DFT results

## TaNbCrMn (space group F-43m)
r2SCAN meta-GGA results
magnitude of the spin contribution to the tantalum magnetic moment in the presence of SOC: 0.21 μ_B
magnitude of the spin contribution to the niobium magnetic moment in the presence of SOC: 0.26 μ_B
magnitude of the spin contribution to the chromium magnetic moment in the presence of SOC: 0.70 μ_B
magnitude of the spin contribution to the manganese magnetic moment in the presence of SOC: 0.67 μ_B
net μ_spin (SOC): 0.70 μB per formula unit

## Ba2HfVS6 (space group Fm-3m)
r2SCAN meta-GGA results
mean Bader charge on barium atoms: 1.55 e
mean Bader charge on hafnium atoms: 2.22 e
mean Bader charge on vanadium atoms: 1.66 e
mean Bader charge on sulfur atoms: -1.16 e